Calculated properties

At the r²SCAN level, SrCaZnSi3 (Fmmm) (remark: metallic, and in good metals electrons carry most of the heat) shows a ratio of bulk to shear moduli (K/G) of 1.36, a longitudinal sound velocity v_L of 6.04 km/s, a sound velocity v_T (shear mode) of 3.68 km/s, a Debye sound velocity v_D of 4.06 km/s, a θ_Debye of 432 K and a minimum lattice thermal conductivity of 0.95 W/(m K).